triclinic C₁₀H₂₂Br₂N₄O₂ (P-1, no. 2) by r²SCAN+rVV10 -> elastic constant (C45) 0.6 GPa, elastic constant (C46) 0.6 GPa, elastic constant (C56) -0.5 GPa
orthorhombic Y₂Fe₅Al₅ (Pmmm, no. 47) by DFT (r2SCAN) -> elastic constant (C44) 44.2 GPa, elastic constant (C55) 71.7 GPa, elastic constant (C66) 78.7 GPa
triclinic Cr₂Ti₄O₁₁ (P-1, no. 2) by r²SCAN+U -> elastic constant (C44) 101 GPa, elastic constant (C55) 130 GPa, elastic constant (C66) 117 GPa, elastic constant (C14) -15.1 GPa, elastic constant (C15) 23.7 GPa, elastic constant (C16) 39.9 GPa
cubic disodium telluride (Fm-3m, no. 225) by r²SCAN+rVV10 -> elastic constant (C11) 36.5 GPa, elastic constant (C12) 14.1 GPa, elastic constant (C44) 13.3 GPa
monoclinic Au₃GaAl₂ (P2₁/m, no. 11) by DFT (r2SCAN) -> elastic constant (C11) 208 GPa, elastic constant (C12) 105 GPa, elastic constant (C13) 84.6 GPa, elastic constant (C22) 114 GPa, elastic constant (C23) 89.2 GPa, elastic constant (C33) 176 GPa
monoclinic Au₅Ga (P2₁/m, no. 11) by DFT (r2SCAN) (remark: elastically unstable) -> elastic constant (C46) -13.9 GPa
rhombohedral Ba₃Pd₂ (R-3, no. 148) by DFT (r2SCAN) -> elastic constant (C11) 30.4 GPa, elastic constant (C12) 11.1 GPa, elastic constant (C13) 17.3 GPa, elastic constant (C33) 41.6 GPa, elastic constant (C44) 12.1 GPa, elastic constant (C14) -0.4 GPa
triclinic Cu₂InAlSeS₃ (P1, no. 1) by DFT (r2SCAN) -> elastic constant (C44) 42.1 GPa, elastic constant (C55) 42.9 GPa, elastic constant (C66) 41.2 GPa, elastic constant (C14) 0.1 GPa, elastic constant (C15) -0.8 GPa, elastic constant (C16) -0.6 GPa
rhombohedral Co₂Sn₃Te₃ (R-3, no. 148) by DFT (r2SCAN) -> elastic constant (C15) -0.6 GPa
orthorhombic Mn₂PdAu₃ (Cmmm, no. 65) by DFT (r2SCAN) -> elastic constant (C44) 60.1 GPa, elastic constant (C55) 74.1 GPa, elastic constant (C66) 28.3 GPa
rhombohedral Mn₃TeS₈ (R-3m, no. 166) by r²SCAN+rVV10 -> elastic constant (C11) 133 GPa, elastic constant (C12) 32.1 GPa, elastic constant (C13) 13.3 GPa, elastic constant (C33) 36.3 GPa, elastic constant (C44) 7.7 GPa, elastic constant (C14) 1.9 GPa
TaNbMo2 (P4/mmm) by DFT (r2SCAN) -> elastic constant (C11) 331 GPa, elastic constant (C12) 217 GPa, elastic constant (C13) 154 GPa, elastic constant (C33) 396 GPa, elastic constant (C44) 59.6 GPa, elastic constant (C66) 120 GPa